DFT results

Within DFT-r2SCAN, D022 Ni<sub>3</sub>Ta is found to have a reaction exothermicity with solid magnesium of 0.00 eV/atom.